DFT results

MnCu2Pt2Pd4 (Imm2)
functional: PBEsol
cell volume V: 249.5 Å³
number of atoms in the cell: 18

La2 P4 Pd1 Rh3 (P-4m2, #115)
functional: r²SCAN
cell volume V: 172.3 Å³
number of formula units Z: 1

Zr2C (dizirconium carbide) (P-3m1, #164)
functional: r2SCAN+D3(BJ)-ATM
cell volume V: 51.84 Å³
number of atoms in the cell: 3
volume per atom: 17.28 Å³

Cu4 Ge1 Mg2 S8 Si1 (Pm, #6)
functional: SevenNet-l3i5 (machine-learned potential)
cell volume V (16 atoms): 309.6 Å³
volume per atom: 19.35 Å³

Ge1 Pd1 S2 Se1 (C2/m, #12)
functional: optB88-vdW
cell volume V: 460.6 Å³
number of formula units Z: 4

KLuSe2 (P-3m1)
functional: r2SCAN+D3(BJ)-ATM+SOC
cell volume V (Z = 1): 110.9 Å³

Al1 B1 N1 P1 (Pmm2, #25)
functional: PET-MAD-S 1.6 (machine-learned potential)
remark: doubtful: it relaxed to a cell whose proportions differ from the given one's by over 8%
cell volume V: 45.28 Å³
number of atoms in the cell: 4

Ni1 Sc1 Y1 (P21/m, #11)
functional: r²SCAN
cell volume V (Z = 6): 381.1 Å³
volume per atom: 21.17 Å³

Ag1 Ba1 Sb1 (P63/mmc, #194)
functional: LDA
cell volume V (Z = 2): 176.4 Å³
volume per atom: 29.40 Å³

Cu2 In1 La1 O4 (P-3m1, #164)
functional: r²SCAN
cell volume V: 128.2 Å³
number of formula units Z: 1

Co5 Ta3 (Cmmm, #65)
functional: r²SCAN
cell volume V: 206.1 Å³
number of atoms in the cell: 16

ZnSnN2 (zinc tin nitride) (P3m1, #156)
functional: PBE
cell volume V (4 atoms): 56.30 Å³

MgGe4Te5 (R-3m)
functional: r2SCAN+rVV10
cell volume V (hexagonal axes, 30 atoms): 789.0 Å³

Ge6 Hg1 In14 S28 (P1, #1)
functional: r2SCANh
cell volume V: 1157 Å³
number of atoms in the cell: 49

MoPt3 (I4/mmm)
functional: PBEsol
cell volume V (8 atoms): 119.4 Å³

O29 V12 (Pm, #6)
functional: r2SCAN+U
cell volume V: 528.9 Å³
number of formula units Z: 1
volume per atom: 12.90 Å³

Cu3 S3 Se1 V1 (R3m, #160)
functional: vdW-DF3-opt2
cell volume V (hexagonal axes, 24 atoms): 467.1 Å³

Ag1 Cu2 P1 S4 (Pmn21, #31)
functional: PET-OMat-S (machine-learned potential)
cell volume V: 301.2 Å³
number of formula units Z: 2
volume per atom: 18.83 Å³

Cl2 H1 La1 (R3m, #160)
functional: r2SCAN+D3(BJ)
cell volume V (hexagonal axes, Z = 3): 272.7 Å³
volume per atom: 22.73 Å³

rock-salt neptunium mononitride
functional: PBEsol
cell volume V: 110.3 Å³
number of atoms in the cell: 8
volume per atom: 13.79 Å³

Ge3 Ta5 (I4/mcm, #140)
functional: OFR2
cell volume V (Z = 4): 521.3 Å³

Ge1 In2 O7 Si1 (Cm, #8)
functional: PBE
cell volume V (Z = 2): 284.0 Å³

Mg2Si (dimagnesium silicide) (Fm-3m, #225)
functional: r²SCAN
cell volume V (12 atoms): 253.3 Å³

NbWMo2 (P4/mmm)
functional: OFR2
cell volume V (4 atoms): 63.96 Å³
volume per atom: 15.99 Å³